DFT results

NaI (100)/TiS2 (0001) interface / r2SCAN+rVV10 with HSE06 band edges / valence offset (film less substrate): -0.0913 eV / conduction offset (film less substrate): 3.76 eV